## potassium vanadium fluoride (K5V3F14) (Cccm)
r2SCAN+U results
bulk modulus: 35 GPa

## intermetallic LaGa4 (Imma)
DFT-r2SCAN results
bulk modulus: 68 GPa

## NaGe3SbTe5 (Cm)
r2SCAN+rVV10 results
bulk modulus: 31 GPa

## HfGeO4 (I41/amd)
PET-OMat-S (machine-learned potential) results
bulk modulus: 201 GPa
experiment: HfGeO4 (I41/a): bulk modulus 242 GPa